- BiCsN (space group C2/m): PBEsol volume of the conventional unit cell 435.3 Å³, number of atoms in the cell 12
- SeI (space group Aea2): PET-OMAD-S+D3(BJ) (machine-learned potential) (remark: doubtful: it relaxed to a cell whose proportions differ from the given one's by over 8%) conventional cell volume 460.7 Å³, number of atoms in the cell 16, volume per atom 28.79 Å³
- Ni4PtRu2Mn (space group P4/mmm): PBEsol cell volume V (Z = 1) 95.41 Å³
- Zn5Y6Si (space group Cmmm): r²SCAN unit cell volume 537.1 Å³, number of formula units Z 2
- Ga3PdLa3Si2 (space group P-62m): r²SCAN cell volume V 207.3 Å³, number of atoms in the cell 9
- ordered TiGe0.5Si1.5 (space group C2): r²SCAN unit cell volume (12 atoms) 173.1 Å³, volume per atom 14.43 Å³
- NbLa3O7 (space group Cmcm): r²SCAN volume of the conventional unit cell (Z = 4) 658.9 Å³
- Fe2Bi2Sr3O9 (space group C2/m): r²SCAN+U volume of the conventional unit cell 479.4 Å³, number of formula units Z 2, volume per atom 14.98 Å³